Computed values

At the r²SCAN with HSE06 band edges level, a substitutional Sb impurity at the Ge site in clinoenstatite-type MgGeO₃ shows a ZPL for capture of a valence-band hole (initial charge state 0) of 3.08 eV, a structural relaxation energy after a defect of charge 0 captures a hole of 1.23 eV, a mean phonon energy ħω for hole capture at q = 0 of 67 meV, a lower limit on the Huang–Rhys factor for hole capture by a center of charge 0 of 18.2 and a vertical emission energy for radiative hole capture by the 0 state of 1.86 eV.